OFR2 predicts that LaOs2Zn2C in P4/mmm has a volume of the conventional unit cell of 94.51 Å³ and a number of formula units Z of 1. PBE+D3(BJ) gives In3Se2S in Cm, No. 8 a volume of the conventional unit cell (Z = 4) of 671.8 Å³. DFT-r2SCAN gives Hg2CdSe3 in F222, No. 22 a volume of the conventional unit cell of 573.9 Å³ and a number of atoms in the cell of 24. r2SCAN+rVV10 gives ordered In0.5Al0.5S in I4/mcm, No. 140 a volume of the conventional unit cell (16 atoms) of 357.4 Å³. DFT-r2SCAN predicts that In3Na3GeO8 in R-3m, No. 166 has a volume of the conventional unit cell (hexagonal axes, 45 atoms) of 567.9 Å³. r2SCANh predicts that Cs3As in P63cm has a volume of the conventional unit cell (Z = 6) of 1146 Å³ and a volume per atom of 47.75 Å³. MACE-MPA-0 (machine-learned potential) gives Hf4Pd2Ag5Au in I4mm a volume of the conventional unit cell of 439.4 Å³, a number of atoms in the cell of 24 and a volume per atom of 18.31 Å³. DFT-r2SCAN gives SnMgLa in Pnma, No. 62 a volume of the conventional unit cell (12 atoms) of 340.3 Å³. DFT-PBEsol gives rocksalt ZnO a volume of the conventional unit cell (Z = 4) of 78.08 Å³. DFT-PBEsol gives CdMg3Te4 in P-43m, No. 215 a volume of the conventional unit cell of 268.4 Å³ and a number of formula units Z of 1. DFT-PBEsol predicts that SnGa2ZnN4 in I-42m, No. 121 has a volume of the conventional unit cell (16 atoms) of 197.4 Å³. DFT-PBEsol predicts that NbTa2PN2 in Pm, No. 6 has a volume of the conventional unit cell (Z = 1) of 78.78 Å³ and a volume per atom of 13.13 Å³. PET-MAD-S 1.6 (machine-learned potential) gives Sc2SbSe in P-6m2, No. 187 a volume of the conventional unit cell of 93.59 Å³ and a number of atoms in the cell of 4. SevenNet-0 (machine-learned potential) predicts that CuAgBaAs2 in P4/nmm, No. 129 has a volume of the conventional unit cell of 218.3 Å³ and a number of formula units Z of 2. r2SCAN+D3(BJ) gives GaSH in Amm2 a volume of the conventional unit cell (6 atoms) of 113.3 Å³ and a volume per atom of 18.89 Å³. SevenNet-l3i5 (machine-learned potential) predicts that NiPd2Co in P4/mmm, No. 123 has a volume of the conventional unit cell of 53.74 Å³ and a number of formula units Z of 1. DFT-r2SCAN gives In2PSb in R3m a volume of the conventional unit cell (hexagonal axes) of 727.5 Å³ and a number of atoms in the cell of 24. PET-OMat-S (machine-learned potential) gives NiIr2Ca2 in Immm, No. 71 a volume of the conventional unit cell (10 atoms) of 201.9 Å³. DFT-HSE06 gives Co2Zn3Y in Cmmm, No. 65 a volume of the conventional unit cell (Z = 2) of 193.6 Å³ and a volume per atom of 16.14 Å³. r2SCAN+U predicts that NiAsO3 in P21/c has a volume of the conventional unit cell (40 atoms) of 481.2 Å³. DFT-r2SCAN gives Rb3C6F2 in P-3m1 a volume of the conventional unit cell (Z = 2) of 368.5 Å³ and a volume per atom of 16.75 Å³. r2SCAN+SOC predicts that BaAg2ZnSn in Imm2 has a volume of the conventional unit cell (10 atoms) of 248.7 Å³ and a volume per atom of 24.87 Å³. rev-vdW-DF2 predicts that Ge2Sb2Te5 in P3m1, No. 156 has a volume of the conventional unit cell (9 atoms) of 273.5 Å³. DFT-PBEsol predicts that MgHgIn4S8 in F-43m has a volume of the conventional unit cell of 1266 Å³ and a number of formula units Z of 4. DFT-PBEsol gives HgZn2S2Se in Imm2 a volume of the conventional unit cell of 266.4 Å³ and a number of atoms in the cell of 12. DFT-r2SCAN gives Ga2SSe2 in I41md, No. 109 a volume of the conventional unit cell of 553.0 Å³ and a number of formula units Z of 4. DFT-PBE predicts that CsCl-type LuHg in Pm-3m has a volume of the conventional unit cell of 48.91 Å³ and a number of formula units Z of 1. DFT (LDA) gives Zr2PbBaO6 in Pmm2, No. 25 a volume of the conventional unit cell of 140.8 Å³ and a number of atoms in the cell of 10. MACE-MPA-0 (machine-learned potential) predicts that AuCuHg2Si2 in F222 has a volume of the conventional unit cell (Z = 4) of 446.4 Å³. DFT-HSE06 gives Mn2As5P3 in P1, No. 1 a volume of the conventional unit cell of 164.3 Å³ and a number of formula units Z of 1. DFT-PBEsol gives Ti3Ta5Si8 in Cm, No. 8 a volume of the conventional unit cell (32 atoms) of 473.4 Å³ and a volume per atom of 14.79 Å³. MACE-MPA-0 (machine-learned potential) gives orthorhombic tridymite (SiO2) in C2221 a volume of the conventional unit cell of 379.2 Å³ and a number of atoms in the cell of 24.